DFT results

W2NbTa (Pmmm), (001) in-plane biaxial strain of -1.5% by DFT-r2SCAN -> maximum first-shell bond length around tungsten 2.821 Å, εzz (z normal to the (001) plane) 1.753 %